{"compound": "Fe2CoSe4", "space_group": "No. 8", "method": "r2SCAN meta-GGA", "magnetic moment [μB/formula unit]": 1.04}
{"compound": "Ni2Fe2Tc2O9", "space_group": "P-3c1", "method": "r2SCAN+U", "magnetic moment [μB/formula unit]": 0.00}